Q: What does r²SCAN+rVV10 give for CsPHSe3 [C2/m]?
A: The Vzz(H) is 0.35 ×10²¹ V/m², the electric field gradient asymmetry η at the hydrogen nucleus is 0.23, the H quadrupolar coupling constant CQ (absolute value) is 0.024 MHz and the highest ν_NQR(H) is 0.019 MHz.

Q: What does r²SCAN give for La2Mo3O12 [P-421m]?
A: The mean La Bader volume is 19.2 Å^3, the mean Mo Bader volume is 11.6 Å^3 and the mean O Bader volume is 18.7 Å^3.

Task: estimate the r²SCAN result for HfZrTiNi3PdAs4 [Pm].
Answer: number of electrons in occupied 3d states per Ni atom 8.9, occupied Ni 3d band centre relative to EF -2.21 eV, number of electrons in occupied 4d states per Pd atom 9.1, occupied Pd 4d band centre relative to EF -3.92 eV, number of electrons in occupied 4s states per As atom 1.6 and occupied As 4s band centre relative to EF -12.21 eV

Q: What does r²SCAN give for icosahedral boron arsenide (B6As)?
A: The rms deviation of boron atoms from their equilibrium positions along one axis at 0 K is 5.0 pm, the rms deviation of boron atoms from their equilibrium positions along one axis at 300 K is 5.8 pm, the rms deviation of arsenic atoms from their equilibrium positions along one axis at 0 K is 3.2 pm and the rms deviation of arsenic atoms from their equilibrium positions along one axis at 300 K is 4.9 pm.

Q: What does r²SCAN+U shifted to the HSE06 gap give for BiMn2O6 [P-31m]?
A: The calculated absorption onset energy minus bandgap is 0.57 eV, the direct optical absorption onset E_onset at 10 μm⁻¹ is 1.57 eV, the direct contribution to the absorption coefficient at 589 nm is 8.5 per μm and the ideal solar cell efficiency for a 0.5 μm thick absorber with direct absorption only is 17.0 %.

Q: What does r²SCAN give for HfWCr [Imma]?
A: The volume-normalized absorption cross section of a small nanosphere in water (400–700 nm) is 10 μm²/μm³ and the volume-normalized absorption cross section of a small nanosphere in water (700–1350 nm) is 2.7 μm²/μm³.

Q: What does r²SCAN give for Au4Zn8Ga [Pmm2]?
A: The volume-normalized absorption cross section of a small nanosphere in water (400–700 nm) is 14 μm²/μm³ and the volume-normalized absorption cross section of a small nanosphere in water (700–1350 nm) is 2.7 μm²/μm³.

Task: estimate the r²SCAN result for MgNiZn [Imma].
Answer: Drude plasma energy ħΩ_p 5.35 eV, Fermi-surface rms average of vF 6.33 ×10⁵ m/s, ρ·λ 11.6 ×10⁻¹⁶ Ω m², plasma frequency along the direction where it is lowest 3.83 eV, plasma frequency along the direction where it is highest 6.39 eV and best-axis ρλ 8.29 ×10⁻¹⁶ Ω m²